Calculated properties

SnZn₂Te₄ [P4̄2m]
functional: r²SCAN+rVV10
band centre from the Fermi level (filled shells, Te 5s): -11.08 eV
electrons per atom (filled shells, Te 5p): 4.6
band centre from the Fermi level (filled shells, Te 5p): -2.43 eV